* MgAu2F8 (C2/m): PET-MAD-S 1.6+D3(BJ) (machine-learned potential) unit cell volume (22 atoms) 295.4 Å³
* GaB2N3 (P3m1): r2SCAN meta-GGA volume of the unit cell (12 atoms) 92.03 Å³
* PdPtK4F12 (R-3m): GGA-PBE volume of the conventional unit cell (hexagonal axes) 915.2 Å³, number of formula units Z 3, volume per atom 16.95 Å³
* Nb2TaTi3C6 (P-6m2): GGA-PBEsol cell volume V 136.6 Å³, number of atoms in the cell 12
* HfTiO4 (P4/mmm): GGA-PBE volume of the conventional unit cell 61.06 Å³, number of atoms in the cell 6
* Sr2CuNiO4 (I4/mmm): r2SCAN+U unit cell volume 207.4 Å³, number of formula units Z 2, volume per atom 12.96 Å³
* Ni2ZrMg (Amm2): r2SCAN meta-GGA unit-cell volume (8 atoms) 126.7 Å³, volume per atom 15.83 Å³
* CuV3(PO4)6 (R3): r2SCAN meta-GGA volume of the conventional unit cell (hexagonal axes, 102 atoms) 1264 Å³
* Y5ScAs3Te3 (Cm): GGA-PBEsol cell volume (Z = 2) 607.6 Å³, volume per atom 25.31 Å³
* Ga2InAuO6 (Cm): r2SCAN meta-GGA unit cell volume (Z = 2) 248.4 Å³
* CuNbTe2 (P21/m): r2SCAN+rVV10 unit cell volume 178.2 Å³, number of formula units Z 2
* In2GaP3 (P3m1): GGA-PBEsol volume of the conventional unit cell (Z = 1) 143.9 Å³
* AlB3As4 (R3m): DFT-LDA cell volume V (hexagonal axes) 370.1 Å³, number of atoms in the cell 24, volume per atom 15.42 Å³
* half-Heusler IrHfSb: GGA-PBEsol unit cell volume 246.3 Å³, number of atoms in the cell 12, volume per atom 20.52 Å³
* AlB2-type ZrB2: AM05 unit cell volume (Z = 1) 30.08 Å³
* PtCoIr2Sr4 (Pm): SevenNet-l3i5 (machine-learned potential) cell volume 267.2 Å³, number of atoms in the cell 8, volume per atom 33.40 Å³